First-principles data

rhombohedral MoSSe in R3m, ultrathin sheet, 1-layer slab
functional: r2SCAN+D3(BJ)
cleaving energy: 0.45 J m-2